Computed values

Within r2SCAN+U shifted to the HSE06 gap, Sr2TiMoO6 in #12 is found to have a refractive index at long wavelengths of 2.46, an electronic permittivity of 6.03, a refractive index at 589 nm of 2.71, a birefringence at long wavelengths of 0.048, a birefringence at 589 nm of 0.248 and an onset of direct absorption at 1 per μm of 1.02 eV. Within r2SCAN+rVV10 shifted to the HSE06 gap, C28H40O2 in #2 is found to have a refractive index at long wavelengths of 1.97, an electronic permittivity of 3.86, a birefringence at long wavelengths of 0.975, a birefringence at 589 nm of 5.230 and an onset of direct absorption at 1 per μm of 2.10 eV. Within r2SCAN+rVV10 shifted to the HSE06 gap, Cs2MgCd2Te4 in C2/m is found to have a refractive index at long wavelengths of 2.45, an electronic permittivity of 6.02, a refractive index at 589 nm of 2.68, a birefringence at long wavelengths of 0.102, a birefringence at 589 nm of 0.168 and an onset of direct absorption at 1 per μm of 2.56 eV. NH4PbI3 in #62 was studied in r2SCAN shifted to the HSE06 gap+SOC, where its refractive index at long wavelengths equals 2.30, its electronic permittivity equals 5.28, its refractive index at 589 nm equals 2.55, its birefringence at long wavelengths equals 0.072, its birefringence at 589 nm equals 0.114 and its onset of direct absorption at 1 per μm equals 2.48 eV. Within r2SCAN+rVV10 shifted to the HSE06 gap, C14H21N3OS in P-1 is found to have a refractive index at long wavelengths of 1.71, an electronic permittivity of 2.92, a refractive index at 589 nm of 1.74, a birefringence at long wavelengths of 0.133, a birefringence at 589 nm of 0.149 and a Abbe number of 29. Within r2SCAN+rVV10 shifted to the HSE06 gap, TbErCl6 in #5 is found to have a refractive index at long wavelengths of 1.74, an electronic permittivity of 3.01, a refractive index at 589 nm of 1.76, a birefringence at long wavelengths of 0.030, a birefringence at 589 nm of 0.032 and a Abbe number of 39. ZnFe2F6 in P42/mnm was studied in r2SCAN+U shifted to the HSE06 gap, where its refractive index at long wavelengths equals 1.54, its electronic permittivity equals 2.37, its refractive index at 589 nm equals 1.55, its birefringence at long wavelengths equals 0.013, its birefringence at 589 nm equals 0.013 and its Abbe number equals 63. Within r2SCAN+U+rVV10 shifted to the HSE06 gap, VOBrCl in #5 is found to have a refractive index at long wavelengths of 2.22, an electronic permittivity of 4.93, a refractive index at 589 nm of 2.36, a birefringence at long wavelengths of 0.174, a birefringence at 589 nm of 0.220 and a Abbe number of 9.1. Within r2SCAN+rVV10 shifted to the HSE06 gap, Ba2GeTe5 in #8 is found to have a refractive index at long wavelengths of 3.15, an electronic permittivity of 9.94, a refractive index at 589 nm of 3.22, a birefringence at long wavelengths of 0.827, a birefringence at 589 nm of 0.914 and an onset of direct absorption at 1 per μm of 0.91 eV. NaPdUSe3 in #63 was studied in r2SCAN shifted to the HSE06 gap, where its refractive index at long wavelengths equals 3.46, its electronic permittivity equals 12.0, its refractive index at 589 nm equals 2.63, its birefringence at long wavelengths equals 1.024, its birefringence at 589 nm equals 0.711 and its onset of direct absorption at 1 per μm equals 0.86 eV. Within r2SCAN shifted to the HSE06 gap+SOC, Rb2Sc2HfTe6 in C2/m is found to have a refractive index at long wavelengths of 2.78, an electronic permittivity of 7.73, a refractive index at 589 nm of 3.53, a birefringence at long wavelengths of 0.447, a birefringence at 589 nm of 1.007 and an onset of direct absorption at 1 per μm of 1.45 eV. Within r2SCAN shifted to the HSE06 gap, Ba3Lu4O9 in R3 is found to have a refractive index at long wavelengths of 1.96, an electronic permittivity of 3.85, a refractive index at 589 nm of 2.00, a birefringence at long wavelengths of 0.029, a birefringence at 589 nm of 0.033 and a Abbe number of 39.